Calculated properties

Within r²SCAN, AgCuCdSnSe₂S₂ (P1) is found to have a cell volume V of 195.4 Å³, a number of atoms in the cell of 8 and a volume per atom of 24.42 Å³.